Calculated properties

Formula & Space group & System & Theory & Result \\
\hline
Sr₂Pd₅AuGa₂ & P4mm & - & r²SCAN & spectral reflectance at 589 nm 61.91 %; refractive index at 589 nm 2.187; extinction coefficient k at 589 nm 3.579; refractive index at 193 nm 1.078; extinction coefficient k at 193 nm 1.139 \\
Nb4O5 & P42/nmc & +1.2% biaxial strain in the (100) plane & PBEsol & spectral reflectance at 589 nm 45.05 %; refractive index at 589 nm 4.316; extinction coefficient k at 589 nm 1.777; refractive index at 193 nm 1.989; extinction coefficient k at 193 nm 1.272 \\
Sr2Pt4Si3 & I-4m2 & -2% biaxial strain in the (100) plane & r2SCAN-L & spectral reflectance at 589 nm 47.72 %; refractive index at 589 nm 2.397; extinction coefficient k at 589 nm 2.608; refractive index at 193 nm 1.463; extinction coefficient k at 193 nm 1.509 \\
Zr2Pt2S3Se5 & Pm & - & rev-vdW-DF2 & spectral reflectance at 589 nm 52.63 %; refractive index at 589 nm 3.595; extinction coefficient k at 589 nm 3.041; refractive index at 193 nm 1.915; extinction coefficient k at 193 nm 2.004 \\
Mo₃AgO₈ & C2/m & - & r²SCAN & spectral reflectance at 589 nm 21.40 %; refractive index at 589 nm 1.402; extinction coefficient k at 589 nm 1.168; refractive index at 193 nm 1.399; extinction coefficient k at 193 nm 0.993 \\
AuZn₅ & P4/mmm & - & PBEsol & spectral reflectance at 589 nm 85.38 %; refractive index at 589 nm 1.331; extinction coefficient k at 589 nm 5.565; refractive index at 193 nm 0.429; extinction coefficient k at 193 nm 1.841 \\
CoSnNi₆ & P4/mmm & - & r²SCAN & spectral reflectance at 589 nm 68.17 %; refractive index at 589 nm 2.219; extinction coefficient k at 589 nm 4.186; refractive index at 193 nm 1.379; extinction coefficient k at 193 nm 2.074 \\
SrO₂ & Pnma & +1.6% biaxial strain in the (001) plane, other dimensions held & PBEsol & spectral reflectance at 589 nm 7.878 %; refractive index at 589 nm 1.780; extinction coefficient k at 589 nm 0.000; refractive index at 193 nm 2.121; extinction coefficient k at 193 nm 0.272 \\
HfAuGeSi & P4/nmm & - & LDA & spectral reflectance at 589 nm 59.81 %; refractive index at 589 nm 3.590; extinction coefficient k at 589 nm 3.829; refractive index at 193 nm 1.374; extinction coefficient k at 193 nm 2.480 \\
LuInSc₂Tl₄Se₈ & C2/m & - & EV93 & spectral reflectance at 589 nm 32.38 %; refractive index at 589 nm 3.622; extinction coefficient k at 589 nm 0.252; refractive index at 193 nm 1.128; extinction coefficient k at 193 nm 1.916 \\
Cu₆In₂BiSb & P-6m2 & - & r²SCAN & spectral reflectance at 589 nm 75.71 %; extinction coefficient k at 589 nm 4.712; refractive index at 193 nm 0.782; extinction coefficient k at 193 nm 2.116 \\